Simulation summary

formula & symmetry & method & result \\
\hline
TlSbS$_2$ & P2/c, No. 13 & r2SCAN+rVV10 & conventional cell volume 214.7 Å³; number of formula units Z 2 \\
B$_6$Sb$_5$P & P31m, No. 157 & DFT (PBEsol) & conventional cell volume 198.6 Å³; number of atoms in the cell 12; volume per atom 16.55 Å³ \\